Computed values

Task: estimate the r2SCAN meta-GGA result for CeCo₂Al₃ (space group P6/mmm, No. 191) (remark: doubtful).
Answer: second-order elastic constant C13 61.05 GPa, second-order elastic constant C33 216.8 GPa, second-order elastic constant C44 84.38 GPa, largest local magnetic moment (spin contribution) 1.130 μB, Poisson's ratio from the Hill-averaged bulk and shear moduli 0.238 and vL (polycrystal) 5.754 km s⁻¹